DFT results

Q: What does HSE06 fit to orders give for the barium chromium ruthenium hydride BaCrRuH$_{6}$ (Cc) (transition: Néel)?
A: The MFA antiferromagnetic ordering temperature T_N by total-energy mapping with the HSE06 hybrid functional is 110 K, the Curie–Weiss temperature Θ$_{CW}$ from a spin-model fit to HSE06 energies of magnetic orders is -122 K, the HSE06 spin-wave bandwidth from exchange constants fitted to magnetic orderings is 15 meV and the spin-wave velocity v$_{sw}$ from exchange constants fitted to magnetic orders in HSE06 is 9.1 km s⁻¹.